| Compound | Space group | System | Functional | Result |
|---|---|---|---|---|
| D022 TaPd3 | - | -1.5% biaxial strain in the (001) plane | TM | electronic DOS in a window of about ±0.2 eV centered on the Fermi energy 0.344 states/eV per atom; average Fermi velocity 5.404 10⁵ m/s; energy relative to the unstrained structure 8.004 meV/atom; mean in-plane stress σ∥ (positive = tensile) -5.706 GPa |
| Sr2N2Cl | C2/c | -2% biaxial strain in the (001) plane | HISS | electronic DOS in a window of about ±0.2 eV centered on the Fermi energy 0.110 states/eV per atom; energy relative to the unstrained structure 4.755 meV/atom; mean in-plane stress σ∥ (positive = tensile) -2.151 GPa |
| V2PdAu | P4/mmm | - | GGA-PBEsol | electronic DOS in a window of about ±0.2 eV centered on the Fermi energy 1.053 states/eV per atom; average Fermi velocity 2.986 10⁵ m/s; modulus of rigidity (Hill average) 99.11 GPa; Young's modulus (Voigt–Reuss–Hill average) 257.7 GPa; second-order elastic constant C11 284.6 GPa; second-order elastic constant C12 202.2 GPa |
| BaYSb | I4/mmm | - | HSE | electronic DOS in a window of about ±0.2 eV centered on the Fermi energy 0.843 states/eV per atom |
| HfGaSi | Imma | - | WC | electronic DOS in a window of about ±0.2 eV centered on the Fermi energy 0.576 states/eV per atom |
| CrIr(101) surface | P4/mmm | 8.6 Å film | vdW-DF | electronic DOS in a window of about ±0.2 eV centered on the Fermi energy 1.040 states/eV per atom |
| WIrCoCu | F-43m | at 6 GPa | LDA | electronic DOS in a window of about ±0.2 eV centered on the Fermi energy 0.755 states/eV per atom; average Fermi velocity 2.453 10⁵ m/s; spin polarization around the Fermi energy 18.85 %; maximum atom-resolved spin moment 0.758 μB |
| Ni2Ga2Al | P-3m1 | +1% biaxial strain in the (0001) plane | optB86b-vdW | electronic DOS in a window of about ±0.2 eV centered on the Fermi energy 0.282 states/eV per atom; mean in-plane stress σ∥ (positive = tensile) 2.825 GPa |
| PtAuO2 | P2/m | - | mBEEF | electronic DOS in a window of about ±0.2 eV centered on the Fermi energy 0.324 states/eV per atom |
| PtNi4 | I4/m | - | r²SCAN | electronic DOS in a window of about ±0.2 eV centered on the Fermi energy 1.163 states/eV per atom; spin polarization around the Fermi energy -73.95 %; maximum atom-resolved spin moment 0.831 μB |
| Sr2PdCuAs2 | P-6m2 | - | GGA-PBEsol | electronic DOS in a window of about ±0.2 eV centered on the Fermi energy 0.279 states/eV per atom; modulus of rigidity (Hill average) 36.29 GPa; Young's modulus (Voigt–Reuss–Hill average) 92.59 GPa; second-order elastic constant C11 145.5 GPa; second-order elastic constant C12 73.28 GPa; second-order elastic constant C13 31.19 GPa |
| Nb4Ru2Mo3 | P-3m1 | - | WC | electronic DOS in a window of about ±0.2 eV centered on the Fermi energy 0.675 states/eV per atom |